Computed values

When N on the Ge site in Ge2ON2 (No. 36) is calculated with r2SCAN with HSE06 band edges, the unpaired electrons (charge +1) is 0.00, the unpaired electrons (charge 0) is 1, the unpaired electrons (charge -1) is 0.00 and the unpaired electrons (charge -2) is 1.
We ran r2SCAN with HSE06 band edges on a Se vacancy in Zn4SeS3 (No. 215) and found that its unpaired electrons (charge +2) is 0.00, its unpaired electrons (charge 0) is 0.00, its unpaired electrons (charge -1) is 1 and its unpaired electrons (charge -2) is 0.00.
We ran r2SCAN with HSE06 band edges on Ta at the Ga position in gallium monoarsenide and found that its unpaired electrons (charge +2) is 0.00, its unpaired electrons (charge +1) is 1 and its unpaired electrons (charge 0) is 2.
When In on Sn's site in Sr2Sn (Pnma) is calculated with r2SCAN with HSE06 band edges, the unpaired electrons (charge 0) is 1 and the unpaired electrons (charge -1) is 0.00.
When an O self-interstitial in 3R-YCuO2 is calculated with r2SCAN with HSE06 band edges (remark: further charges may be stable), the unpaired electrons (charge 0) is 2, the unpaired electrons (charge -1) is 1 and the unpaired electrons (charge -2) is 0.00.
When a Cl vacancy in AlICl6 (No. 4) (2a position with (x, y, z) = (0.2, 0.04, 0.32)) is calculated with r2SCAN+rVV10 with HSE06 band edges, the unpaired electrons (charge +1) is 0.00, the unpaired electrons (charge 0) is 1 and the unpaired electrons (charge -1) is 0.00.
We ran r2SCAN with HSE06 band edges on Ge on the Al site in CuAlGeS4 (No. 82) and found that its unpaired electrons (charge +1) is 0.00, its unpaired electrons (charge 0) is 1 and its unpaired electrons (charge -1) is 0.00.
We ran r2SCAN with HSE06 band edges on N at the O position in magnesium ditantalate (No. 60) (Wyckoff position 8d at (0.24, 0.37, 0.42)) and found that its unpaired electrons (charge +2) is 1, its unpaired electrons (charge +1) is 0.00, its unpaired electrons (charge 0) is 1 and its unpaired electrons (charge -1) is 0.00.
When a Sn vacancy in olivine-type Mg2SnS4 is calculated with r2SCAN with HSE06 band edges (remark: further charges may be stable), the unpaired electrons (charge +2) is 0.00, the unpaired electrons (charge 0) is 0.00, the unpaired electrons (charge -2) is 0.00, the unpaired electrons (charge -3) is 1 and the unpaired electrons (charge -4) is 0.00.
We ran r2SCAN with HSE06 band edges on interstitial O in forsterite (Mg2SiO4) (Pnma) (remark: further charges may be stable) and found that its unpaired electrons (charge +1) is 1, its unpaired electrons (charge 0) is 0.00 and its unpaired electrons (charge -2) is 0.00.
When Cl at the F position in zinc palladium fluoride ZnPdF6 (No. 148) is calculated with r2SCAN with HSE06 band edges, the unpaired electrons (charge +1) is 1 and the unpaired electrons (charge 0) is 0.00.
When a N self-interstitial in indium aluminum nitride InAlN2 (No. 26) is calculated with r2SCAN with HSE06 band edges (remark: further charges may be stable), the unpaired electrons (charge +2) is 1, the unpaired electrons (charge +1) is 2, the unpaired electrons (charge 0) is 1 and the unpaired electrons (charge -1) is 0.00.
When a Ga vacancy in strontium lanthanum gallium oxide SrLaGa3O7 (No. 35) (4e (0, 0.36, 0.54)) is calculated with r2SCAN with HSE06 band edges, the unpaired electrons (charge +3) is 0.00, the unpaired electrons (charge +2) is 1, the unpaired electrons (charge +1) is 0.00, the unpaired electrons (charge 0) is 1, the unpaired electrons (charge -1) is 0.00 and the unpaired electrons (charge -2) is 1.
When Sb on Sn's site in Cu2HgSnS4 (I-42m) is calculated with r2SCAN with HSE06 band edges, the unpaired electrons (charge +1) is 0.00 and the unpaired electrons (charge 0) is 1.
When Sr on Sn's site in orthorhombic SrSnO3 (Pnma) is calculated with r2SCAN with HSE06 band edges (remark: further charges may be stable), the unpaired electrons (charge 0) is 0.00, the unpaired electrons (charge -1) is 1 and the unpaired electrons (charge -2) is 0.00.
When a Bi vacancy in bismuth rhodium sulfide BiRhS (No. 198) is calculated with r2SCAN with HSE06 band edges (remark: further charges may be stable), the unpaired electrons (charge +2) is 1, the unpaired electrons (charge +1) is 0.00 and the unpaired electrons (charge 0) is 1.
When a N vacancy in BaSi2O2N2 (No. 60) is calculated with r2SCAN with HSE06 band edges, the unpaired electrons (charge +3) is 0.00, the unpaired electrons (charge +2) is 1, the unpaired electrons (charge +1) is 0.00, the unpaired electrons (charge 0) is 1 and the unpaired electrons (charge -1) is 0.00.
We ran r2SCAN with HSE06 band edges on La at the Sr position in Sr3SbBO3 (No. 194) (2b position, fractional coordinates 0, 0, 0.25) (remark: further charges may be stable) and found that its unpaired electrons (charge +1) is 0.00 and its unpaired electrons (charge 0) is 1.
We ran r2SCAN+rVV10 with HSE06 band edges on Mn at the Mg position in magnesium mercury selenide Mg2HgSe3 (No. 9) (4a position with (x, y, z) = (0, 0.08, 0)) and found that its unpaired electrons (charge +2) is 3 and its unpaired electrons (charge 0) is 5.
We ran r2SCAN with HSE06 band edges on In at the Zn position in rubidium zinc hydride Rb2ZnH4 (No. 62) and found that its unpaired electrons (charge +1) is 0.00, its unpaired electrons (charge 0) is 1 and its unpaired electrons (charge -1) is 0.00.
When Si on Ga's site in GaAl3O6 (R-3) is calculated with r2SCAN with HSE06 band edges, the unpaired electrons (charge +1) is 0.00, the unpaired electrons (charge 0) is 1 and the unpaired electrons (charge -1) is 0.00.
When a Sr vacancy in strontium calcium phosphide SrCa2P2 (No. 164) is calculated with r2SCAN+rVV10 with HSE06 band edges (remark: further charges may be stable), the unpaired electrons (charge -1) is 1 and the unpaired electrons (charge -2) is 0.00.
We ran r2SCAN with HSE06 band edges on a Ta vacancy in double perovskite barium indium tantalate and found that its unpaired electrons (charge +3) is 2, its unpaired electrons (charge 0) is 1, its unpaired electrons (charge -1) is 0.00, its unpaired electrons (charge -4) is 1 and its unpaired electrons (charge -5) is 0.00.
When As at the Se position in Sr2Si2Se5 (No. 14) (4e (0.09, 0.08, 0.94)) is calculated with r2SCAN+rVV10 with HSE06 band edges, the unpaired electrons (charge +1) is 0.00, the unpaired electrons (charge 0) is 1 and the unpaired electrons (charge -1) is 0.00.